First-principles data

When NaAgCdGeSe4 (I-4) (+0.5% uniaxial strain along [100]) is calculated with DD-RSH-CAM, the theoretical E_g^dir is 2.332 eV.
When monoclinic Li2ZnGeS4 (Pc) (at a temperature of 600 K) is calculated with DFT-r2SCAN, the median mean free path of heat carriers is 49 nm, the median group velocity of heat-carrying phonons is 2.5 km s⁻¹ and the median lifetime of the phonons responsible for heat conduction is 16 ps.
We ran DFT-r2SCAN on orthorhombic BaBeS2 (Ama2) and found that its hole mass along the b-axis is 0.43 m0, its hole mass along the a-axis is 3.2 m0 and its hole effective mass along the c axis is 4.8 m0.
When tetragonal Cu2MgSnS4 (I-42m) is calculated with DFT-r2SCAN, the longitudinal piezoelectric e constant maximised over direction is 0.27 C/m², the piezoelectric coefficient d_33 maximized over crystal orientation is 3.7 pC/N, the largest piezoelectric shear constant d is 7.8 pC/N, the hydrostatic d coefficient magnitude is 0.0 pC/N, the maximum longitudinal piezoelectric voltage coefficient is 41.1 mV m/N and the largest electromechanical coupling k_t² is 0.7 %.
We ran DFT-r2SCAN on tetragonal LaHfIn6 (P4/mmm) and found that its B_0 is 66 GPa.
We ran DFT-PBEsol on tetragonal SrCd2Ge2 (I4/mmm) and found that its ΔE_f is -0.3 eV/atom.
We ran DFT-r2SCAN on monoclinic La2ScZr4S10 (Cm) and found that its net magnetization is 0.0 Bohr magnetons per atom.
We ran DFT-r2SCAN on K4SnSiSe6 (P1) and found that its r2SCAN gap without SOC is 2.29 eV.